First-principles data

According to r²SCAN+rVV10 with HSE06 band edges, a CdTe (110) (F$\bar{4}$3m)/Ag$_2$GeS$_3$ (100) (Cmc2$_1$) stack has a valence band offset E$_v$(CdTe) − E$_v$(Ag$_2$GeS$_3$) of 0.36 eV and a conduction band offset E$_c$(CdTe) − E$_c$(Ag$_2$GeS$_3$) of 0.03 eV. According to r²SCAN+rVV10 with HSE06 band edges, a BaSnO$_3$ (100) (Pm$\bar{3}$m)/SrZrO$_3$ (010) (Pnma) stack has a valence band offset E$_v$(BaSnO$_3$) − E$_v$(SrZrO$_3$) of -0.0628 eV and a conduction band offset E$_c$(BaSnO$_3$) − E$_c$(SrZrO$_3$) of -2.78 eV. At the r²SCAN+rVV10 with HSE06 band edges level, an YCuS$_2$ (100) (Pnma)/InGaN$_2$ (010) (Pmc2$_1$) [wurtzite (10-10)] stack shows a valence band offset E$_v$(YCuS$_2$) − E$_v$(InGaN$_2$) of 0.66 eV and a conduction band offset E$_c$(YCuS$_2$) − E$_c$(InGaN$_2$) of 1.72 eV. At the r²SCAN+rVV10 with HSE06 band edges level, a Sr$_4$P$_2$O (001) (I4/mmm)/Zr$_3$GeO$_8$ (001) (I$\bar{4}$2m) stack shows a valence band offset E$_v$(Sr$_4$P$_2$O) − E$_v$(Zr$_3$GeO$_8$) of 2.78 eV and a conduction band offset E$_c$(Sr$_4$P$_2$O) − E$_c$(Zr$_3$GeO$_8$) of -1.02 eV. At the r²SCAN+rVV10 level, an AgInS$_2$ (103) (I$\bar{4}$2d)/AgAlSe$_2$ (103) (I$\bar{4}$2d) stack, fit 4 (remark: not checked against measurements) shows a valence band offset E$_v$(AgInS$_2$) − E$_v$(AgAlSe$_2$) of -0.02 eV and a conduction band offset E$_c$(AgInS$_2$) − E$_c$(AgAlSe$_2$) of -1.00 eV. At the r²SCAN+rVV10 with HSE06 band edges level, a SiO$_2$ (100) (P4$_3$2$_1$2)/CdSe (0001)A (P6$_3$mc) stack shows a valence band offset E$_v$(SiO$_2$) − E$_v$(CdSe) of -2.63 eV and a conduction band offset E$_c$(SiO$_2$) − E$_c$(CdSe) of 3.50 eV. According to r²SCAN+rVV10 with HSE06 band edges, a SnS$_2$ (0001) (P$\bar{3}$m1)/PbS (111) (Fm$\bar{3}$m) stack has a valence band offset E$_v$(SnS$_2$) − E$_v$(PbS) of -2.17 eV. At the r²SCAN+rVV10 with HSE06 band edges level, a CuInTe$_2$ (001) (I$\bar{4}$2d)/Li$_3$TaO$_4$ (001) (C2/c) stack shows a valence band offset E$_v$(CuInTe$_2$) − E$_v$(Li$_3$TaO$_4$) of 3.64 eV and a conduction band offset E$_c$(CuInTe$_2$) − E$_c$(Li$_3$TaO$_4$) of -1.69 eV. At the r²SCAN+rVV10 with HSE06 band edges level, a Ca$_2$Sn (001) (Pnma)/SiO$_2$ (10$\bar{1}$0) (P3$_2$21) stack shows a valence band offset E$_v$(Ca$_2$Sn) − E$_v$(SiO$_2$) of 5.16 eV and a conduction band offset E$_c$(Ca$_2$Sn) − E$_c$(SiO$_2$) of -2.32 eV. At the r²SCAN+rVV10 with HSE06 band edges level, a BeTe (100) (F$\bar{4}$3m)/ZnGeAs$_2$ (100) (I$\bar{4}$2d) stack, fit 2 (remark: not checked against measurements) shows a valence band offset E$_v$(BeTe) − E$_v$(ZnGeAs$_2$) of -0.11 eV and a conduction band offset E$_c$(BeTe) − E$_c$(ZnGeAs$_2$) of 1.25 eV. According to r²SCAN+rVV10 with HSE06 band edges, a MnO (100) (Fm$\bar{3}$m)/BP (100) (F$\bar{4}$3m) stack has a valence band offset E$_v$(MnO) − E$_v$(BP) of -1.51 eV and a conduction band offset E$_c$(MnO) − E$_c$(BP) of -0.45 eV. At the r²SCAN+rVV10 with HSE06 band edges level, a GaN (11$\bar{2}$0) (P6$_3$mc)/CoAl$_2$O$_4$ (111) (Fd$\bar{3}$m) stack shows a valence band offset E$_v$(GaN) − E$_v$(CoAl$_2$O$_4$) of -0.64 eV and a conduction band offset E$_c$(GaN) − E$_c$(CoAl$_2$O$_4$) of -2.53 eV. According to DFT-HSE06, a ZnSnAs$_2$ (110) (I$\bar{4}$2d)/InAs (110) (F$\bar{4}$3m) stack (remark: not checked against measurements) has a valence band offset E$_v$(ZnSnAs$_2$) − E$_v$(InAs) of 0.07 eV and a conduction band offset E$_c$(ZnSnAs$_2$) − E$_c$(InAs) of 0.44 eV. According to r²SCAN+rVV10, an InN (10$\bar{1}$0) (P6$_3$mc)/C (100) (Fd$\bar{3}$m) stack, fit 3 (remark: this method missed its lab check) has a valence band offset E$_v$(InN) − E$_v$(C) of -0.50 eV and a conduction band offset E$_c$(InN) − E$_c$(C) of -4.79 eV. According to r²SCAN+rVV10 with HSE06 band edges, P21/c Ca3WO6(10-1) on F-43m InP(110) has a valence band offset E$_v$(Ca$_3$WO$_6$) − E$_v$(InP) of -2.62 eV and a conduction band offset E$_c$(Ca$_3$WO$_6$) − E$_c$(InP) of 0.621 eV. At the r²SCAN+rVV10 with HSE06 band edges level, a SrO (100) (Fm$\bar{3}$m)/La$_2$O$_3$ (01$\bar{1}$1) (P$\bar{3}$m1) stack shows a valence band offset E$_v$(SrO) − E$_v$(La$_2$O$_3$) of 0.28 eV and a conduction band offset E$_c$(SrO) − E$_c$(La$_2$O$_3$) of -0.22 eV.